First-principles data

1. MnNbTi₂ (P4/mmm, #123): r²SCAN unscreened plasma energy of the conduction electrons 5.01 eV, minimum Drude plasma frequency over polarization directions 3.73 eV, energy of the lowest plasmon mode 10.18 eV, opaque-surface solar absorptance α_sol 39 %, T_vis of a 10 nm film 15 %, width of the hyperbolic frequency range 0.00 eV
2. PuLi₃Cl₇ (Cm, #8): r2SCAN+rVV10 density-of-states mass of conduction electrons 13 m_0, CB effective density of states at 300 K 1.2e+21 cm⁻³, energy difference from the first conduction band to the next with the same spin 0.05 eV, energy of the opposite-spin conduction band minimum above the CBM 1.05 eV, effective mass of holes 1.8 m_0, hole DOS effective mass 1.4 m_0
3. benitoite-type BaSi₄O₉, barium monovacancy: HSE zero-phonon transition energy for electron capture by the q = -1 defect 5.22 eV, Franck–Condon shift for electron capture at charge -1 1.39 eV, mean phonon energy Eph for capture of an electron by the -1 charge state 91 meV, lower limit of the Huang-Rhys parameter for electron capture at q = -1 15.2, classical CC-diagram barrier to nonradiative electron trapping by a defect of charge -1 2.63 eV, PL peak position for radiative electron capture by the -1 charge state 3.83 eV
4. Al₃IrNi₂Zr₃ (P6̄2m, #189): r²SCAN formation energy from the elements -0.8 eV per atom
5. Pt₂PdZnO₆ (Cmmm, #65): r²SCAN K0 216 GPa
6. VHfSe₄ (P2/m, #10): r2SCAN+rVV10 E_exf per unit area 18.8 meV/Å^2, energy per atom required to isolate a layer from the bulk 70 meV/atom, exfoliation energy E_exf referenced to a more stable stacking sequence 21.5 meV/Å^2, monolayer DOS at EF 0.22 per eV per atom, work function W of the 2D sheet 5.78 eV
7. PtCa₃ (Pnma, #62): r²SCAN Drude plasma frequency 2.63 eV, root-mean-square Fermi velocity 3.85 ×10⁵ m/s, ρ0 × λ 29.2 ×10⁻¹⁶ Ω m², lowest plasma frequency ωp 2.22 eV, maximum plasma energy ħω_p 2.90 eV, resistivity scaling figure of merit ρλ for the best axis 24.4 ×10⁻¹⁶ Ω m²
8. VNbO₄ (Pmn2₁, #31): r²SCAN theoretical band gap Eg 0.0 eV
9. BaFrPS₄ (Pnma, #62): r2SCAN+rVV10 electron occupation of the 5p subshell per barium atom 6.0, DOS-weighted average of E − E_VBM over occupied Ba 5p states -12.01 eV, electron occupation of the 3p subshell per phosphorus atom 2.8, electron occupation of the 3p subshell per sulfur atom 4.9, DOS-weighted average of E − E_VBM over occupied S 3p states -1.98 eV
10. Zr₆CrI₁₂ (R3̄, #148): r2SCAN and r2SCAN+rVV10 highest LO frequency of the IR-active modes 388 cm-1
11. CuPd₅Ti₂ (I4/mmm, #139): r2SCAN + spin-orbit coupling Ti orbital moment for magnetization along the c axis -0.004 μ_B
12. IrHfAcO₆ (P312, #149): r²SCAN hole effective mass in the ab plane 10 m_0, mh* along c 17 m_0